{"compound": "PdCrSnO6", "space_group": "P42nm", "method": "r2SCAN+SOC", "orbital contribution to the Cr magnetic moment with spins oriented along the c axis [μB]": -0.032, "local orbital moment on Cr for spin quantisation along the a axis [μB]": -0.029}
{"compound": "Hf3CoN", "space_group": "Cmcm", "method": "r2SCAN+SOC", "local orbital moment on Co for spin quantisation along the a axis [μB]": 0.062, "m_orb(Co) for M ∥ b [μB]": 0.065}
{"compound": "tetragonal VCr2Pt9", "space_group": "#123", "method": "r2SCAN+SOC", "orbital contribution to the Cr magnetic moment with spins oriented along the c axis [μB]": 0.107, "local orbital moment on Cr for spin quantisation along the a axis [μB]": 0.111}
{"compound": "rhombohedral TiCr2Co9", "space_group": "#160", "method": "r2SCAN+SOC", "orbital contribution to the Ti magnetic moment with spins oriented along the c axis [μB]": -0.011}
{"compound": "Ta4Co2N", "space_group": "Fd-3m", "method": "r2SCAN+SOC", "local orbital moment on Co for spin quantisation along the a axis [μB]": 0.122}
{"compound": "cubic Hf2MnFe", "space_group": "#225", "method": "r2SCAN+SOC", "local orbital moment on Hf for spin quantisation along the a axis [μB]": -0.047, "local orbital moment on Mn for spin quantisation along the a axis [μB]": -0.052, "local orbital moment on Fe for spin quantisation along the a axis [μB]": 0.070}
{"compound": "cubic Li6VCl8", "space_group": "#225", "method": "r2SCAN+SOC", "orbital contribution to the V magnetic moment with spins oriented along the c axis [μB]": -0.022, "local orbital moment on V for spin quantisation along the a axis [μB]": -0.022}
{"compound": "tetragonal MnNi2Pt9", "space_group": "#123", "method": "r2SCAN+SOC", "orbital contribution to the Mn magnetic moment with spins oriented along the c axis [μB]": 0.018, "orbital contribution to the Ni magnetic moment with spins oriented along the c axis [μB]": -0.011, "local orbital moment on Mn for spin quantisation along the a axis [μB]": 0.021, "local orbital moment on Ni for spin quantisation along the a axis [μB]": -0.015}
{"compound": "VRuAs", "space_group": "P-62m", "method": "r2SCAN+SOC", "local orbital moment on Ru for spin quantisation along the a axis [μB]": 0.007, "m_orb(Ru) for M ∥ [120] [μB]": 0.002}
{"compound": "hexagonal Sc2MnCu3", "space_group": "#194", "method": "r2SCAN+SOC", "local orbital moment on Cu for spin quantisation along the a axis [μB]": 0.006}
{"compound": "calcite-type chromium orthoborate", "method": "r2SCAN+SOC", "orbital contribution to the Cr magnetic moment with spins oriented along the c axis [μB]": -0.024, "local orbital moment on Cr for spin quantisation along the a axis [μB]": -0.026}
{"compound": "MnCoZn2", "space_group": "I4/mmm", "method": "r2SCAN+SOC", "orbital contribution to the Co magnetic moment with spins oriented along the c axis [μB]": 0.047, "local orbital moment on Co for spin quantisation along the a axis [μB]": 0.054}
{"compound": "tetragonal Fr2MnBr5", "space_group": "#107", "method": "r2SCAN+SOC", "orbital contribution to the Mn magnetic moment with spins oriented along the c axis [μB]": 0.032}
{"compound": "orthorhombic Ti4CoNi3", "space_group": "#51", "method": "r2SCAN+SOC", "local orbital moment on Co for spin quantisation along the a axis [μB]": 0.044}
{"compound": "MnCo2Zn2", "space_group": "R-3m", "method": "r2SCAN+SOC", "orbital contribution to the Co magnetic moment with spins oriented along the c axis [μB]": 0.048, "local orbital moment on Co for spin quantisation along the a axis [μB]": 0.060}
{"compound": "cubic Sc3Co6Si2", "space_group": "#229", "method": "r2SCAN+SOC", "local orbital moment on Sc for spin quantisation along the a axis [μB]": -0.006, "local orbital moment on Co for spin quantisation along the a axis [μB]": 0.057}